Calculated properties

Task: estimate the r2SCAN+rVV10 result for La3PTe2 (C2/m).
Answer: unscreened intraband plasma energy 3.25 eV, minimum principal-axis bare plasma energy ħω_p,min 2.77 eV, lowest plasmon frequency 1.56 eV, transparency window width above the plasmon energy 0.00 eV, αs (opaque sample) 61 % and daylight transmission at 10 nm thickness 72 %